Sr2Mn2O5 (Amm2) by r2SCAN+U → cell volume V (Z = 4) 486.7 Å³, volume per atom 13.52 Å³
BiSb3P4S4 (No. 1) by DFT-LDA → cell volume V 288.1 Å³, number of atoms in the cell 12